Calculated properties

| Compound | Symmetry | System | Functional | Result |
|---|---|---|---|---|
| monoclinic Cu₂ZnSiTe₃S | #8 | at T = 300 K | r2SCAN | cubic force at classical thermal amplitudes (% of harmonic) 21; percentage contribution of four-phonon processes to the scattering of heat-carrying phonons 12; tunnelling contribution as a percentage of thermal conductivity 1 |
| NaNpH2Cl8 | P-1 | - | r²SCAN+rVV10 | H–Cl nearest-neighbor distance 1.29 Å; Np–Cl nearest-neighbor distance 2.49 Å; Na–Cl nearest-neighbor distance 2.78 Å |
| bcc W (100)/TiAl (001), fit 2 | - | - | r²SCAN+rVV10 | separation work 5.47 J/m²; shortest nearest-neighbor distance across the interface 2.60 Å; interfacial contact potential -0.228 eV |
| InSbO4 | Cmmm | - | RPA@r²SCAN | enthalpy of formation -1.71 eV atom⁻¹ |